Simulation summary

## KPbBiTeO6 in P2, monoclinic
r²SCAN results
volume of the conventional unit cell (Z = 2): 299.6 Å³
volume per atom: 14.98 Å³

## RuAgCu2 in P4/mmm, tetragonal
r²SCAN results
volume of the conventional unit cell: 53.94 Å³
number of formula units Z: 1

## Zr4TiSe5 in C2/m, monoclinic
PBEsol results
volume of the conventional unit cell (20 atoms): 408.6 Å³
volume per atom: 20.43 Å³

## MgMn2ReO6 in R3, rhombohedral
r²SCAN+U results
volume of the conventional unit cell (hexagonal axes): 331.2 Å³
number of atoms in the cell: 30
volume per atom: 11.04 Å³